First-principles data

According to DFT-PBEsol, TaNbMoP3 (space group P3m1) has a unit cell volume (6 atoms) of 90.22 Å³ and a volume per atom of 15.04 Å³.